Simulation summary

lithium chromium chloride (Li2CrCl4) (C2/c) by r2SCAN+U -> total magnetization per formula unit 0.00 μB
Mn2GeBr6 (C2/m) by DFT-r2SCAN (remark: another spin order may be lower) -> total magnetization per formula unit 10.00 μB
Li4Cr3Sn2V3O16 (P1) by r2SCAN+U -> total magnetization per formula unit 0.00 μB
hexagonal CrH by DFT (LDA) -> total magnetization per formula unit 0.00 μB
SrFeAl2 (Cmcm) by DFT-HSE06 (remark: not the ground state) -> total magnetization per formula unit 2.84 μB
Na2Si3O7 (P21/c) by r2SCAN+rVV10 -> total magnetization per formula unit 0.00 μB
TlGaSiSe4 (I222) by r2SCAN+rVV10 -> total magnetization per formula unit 0.00 μB
tin vanadium oxide (SnVO2) (C2/m) by r2SCAN+U -> total magnetization per formula unit 0.00 μB
Ta3SeI7 (P63mc) by HSE06+D3 -> total magnetization per formula unit 0.00 μB
Li3AgRe4O8F16 (Pmm2) by r2SCAN+rVV10 -> total magnetization per formula unit 0.00 μB
intermetallic MgZr3Bi2 (P-4m2) by r2SCAN+rVV10 -> total magnetization per formula unit 0.00 μB
Ca2CrO3Br (P4/nmm) by HISS (remark: not the ground state) -> total magnetization per formula unit 3.00 μB
sodium aluminum chromium fluoride (NaAlCrF6) (Pc) by r2SCAN+U (remark: the magnetic order is undecided) -> total magnetization per formula unit 4.00 μB
praseodymium manganese titanium oxide (Pr2MnTiO6) (Fm-3m) by DFT-PBEsol (remark: not the ground state; doubtful) -> total magnetization per formula unit 6.25 μB
lanthanum iron germanide (La2FeGe4) (Amm2) by DFT-r2SCAN -> total magnetization per formula unit 0.00 μB
lutetium selenide (Lu4Se5) (I4/m) by DFT-r2SCAN -> total magnetization per formula unit 0.00 μB
Sr5As2S2 (Pmc21) by DFT-r2SCAN -> total magnetization per formula unit 0.00 μB
lithium mercury zinc oxide (Li2Hg3ZnO4) (Pmm2) by DFT-r2SCAN -> total magnetization per formula unit 0.00 μB
delta-MoN (P63mc) by DFT-PBE -> total magnetization per formula unit 0.00 μB
Sc3HfIr8Al4 (Pm-3m) by DFT-r2SCAN -> total magnetization per formula unit 0.00 μB
Sn4O5F6 (C2/m) by r2SCAN+rVV10 -> total magnetization per formula unit 0.00 μB
L12 Fe3Ga by MVS -> total magnetization per formula unit 7.40 μB
intermetallic CdZn2 (Fm-3m) by DFT-r2SCAN -> total magnetization per formula unit 0.00 μB
Zr2N2Te (P21/m) by r2SCAN+D4 -> total magnetization per formula unit 0.00 μB